Calculations on HgGa₂Se₂ (P3̄m1) with r2SCAN+rVV10 yield a magnetic moment per formula unit of 0.00 μB. Calculations on NdCrTeO₆ (P3̄1c) with r2SCAN+U (remark: 4f moments left out) yield a magnetic moment per formula unit of 0.00 μB. Calculations on KRh2As2 (I4/mmm) with r²SCAN yield a magnetic moment per formula unit of 0.00 μB. With HSE06+D3, we obtain for TaOAt2 (C2/m) a magnetic moment per formula unit of 0.00 μB. Calculations on Ba₃CaFeRuO₉ (P3m1) with vdW-DF-cx+U (remark: another spin order may be lower) yield a magnetic moment per formula unit of 6.01 μB. With r²SCAN, we obtain for Mg2Cu (Fddd) a magnetic moment per formula unit of 0.00 μB. Calculations on Li3F2 (P-3m1) with r2SCAN+rVV10 yield a magnetic moment per formula unit of 0.00 μB. Calculations on Cu₂SiO₄ (I4̄2m) with r²SCAN yield a magnetic moment per formula unit of 0.00 μB. With GGA-PBEsol, we obtain for Th3C2N (P-3m1) a magnetic moment per formula unit of 0.00 μB. Calculations on Ir₂NiAg₂ (R3̄m) with optB88-vdW yield a magnetic moment per formula unit of 0.20 μB. Calculations on full-Heusler MnRu₂Sb with TM (remark: other calculations of this phase find no net moment) yield a magnetic moment per formula unit of 4.02 μB. Calculations on LaRh₃O₆ (C2/m) with r²SCAN yield a magnetic moment per formula unit of 0.00 μB. With r2SCAN+U, we obtain for CdNiCl₅ (C2/c) a magnetic moment per formula unit of 0.00 μB. With HSE, we obtain for CsTlOF2 (Cmc21) a magnetic moment per formula unit of 0.00 μB. With r²SCAN, we obtain for NaEuIrH₆ (F4̄3m) (remark: the magnetic order is undecided) a magnetic moment per formula unit of 7.00 μB. With r²SCAN, we obtain for gallium oxide hydroxide (Cm) a magnetic moment per formula unit of 0.00 μB.